We ran r2SCAN+rVV10 on AsCuSe2 [Cm, monoclinic] and found that its interband absorption edge is 0.44 eV, its solar absorptance α_s (opaque) is 65 %, its daylight transmission at 10 nm thickness is 38 %, its bandwidth of hyperbolic dispersion is 0.00 eV and its interband ε_2 averaged over 800–2500 nm is 4.5.

When AgScTe3 [P21/m] is calculated with r2SCAN+rVV10, the interband absorption edge is 0.52 eV, the solar absorptance α_s (opaque) is 61 %, the daylight transmission at 10 nm thickness is 30 %, the bandwidth of hyperbolic dispersion is 0.00 eV and the interband ε_2 averaged over 800–2500 nm is 5.2.